Computed values

MgSiO3 post-perovskite | r²SCAN | vibrational entropy (50 K) 1.0 J/(mol K) | vibrational entropy (100 K) 7.0 J/(mol K) | vibrational entropy (200 K) 30.0 J/(mol K) | vibrational entropy (298 K) 56.5 J/(mol K) | vibrational entropy (600 K) 124.5 J/(mol K) | vibrational entropy (1000 K) 183.0 J/(mol K); vs experiment: MgSiO3 (phase not stated): standard entropy 67.77 J/(mol K) (298 K)
rhombohedral Li2TaNbO6 (#146) | PBEsol | mean linear thermal expansion coefficient at 300 K 11.37 10⁻⁶/K | mean Grüneisen parameter at 300 K 1.394 | heat capacity at constant pressure at 300 K 193.0 J/(mol K) | entropy at 298.15 K 179.1 J/(mol K)